PET-MAD-S 1.6 (machine-learned potential) gives monoclinic Ag1 Cl1 Ga2 S3 (Cm) a unit cell volume (14 atoms) of 328.9 Å³.
r2SCAN+rVV10 gives GdPd (Cmcm) a unit cell volume of 179.8 Å³ and a number of formula units Z of 4.
PBE0 predicts that hexagonal Al3 Pd2 Sm1 (P6/mmm) has a unit cell volume of 106.9 Å³, a number of formula units Z of 1 and a volume per atom of 17.81 Å³.
rigid-ion Morse (force field) predicts that cubic Ba1 O4 Sr3 (Pm$\bar{3}$m) has a unit cell volume of 144.4 Å³ and a number of atoms in the cell of 8.
PET-OMat-S (machine-learned potential) predicts that rhombohedral Hg2 Mg2 Se5 Zn1 (R3m) has a unit cell volume (hexagonal axes, 30 atoms) of 832.6 Å³.
r2SCAN meta-GGA predicts that ZrTc4Ge2 (C2/m) has a unit cell volume (Z = 2) of 222.5 Å³.
SevenNet-0 (machine-learned potential) gives tetragonal Cu1 Ga1 S4 Zn2 (I$\bar{4}$2m) a unit cell volume of 314.9 Å³ and a number of formula units Z of 2.
DFT-LDA gives monoclinic As1 Br1 Se1 (P2$_{1}$/m) a unit cell volume (Z = 2) of 150.1 Å³ and a volume per atom of 25.02 Å³.
DFT (PBE) predicts that cubic Au1 Cl6 K2 Sb1 (Fm$\bar{3}$m) has a unit cell volume (Z = 4) of 1247 Å³.
r2SCAN meta-GGA gives InAs (Pa-3) a unit cell volume of 417.4 Å³, a number of atoms in the cell of 16 and a volume per atom of 26.09 Å³.
r2SCAN meta-GGA predicts that monoclinic Cd3 Se1 Te2 (Cm) has a unit cell volume (Z = 4) of 793.0 Å³.
r2SCAN meta-GGA gives orthorhombic Cu1 La1 Ni1 Y1 (Amm2) a unit cell volume of 178.7 Å³, a number of atoms in the cell of 8 and a volume per atom of 22.34 Å³.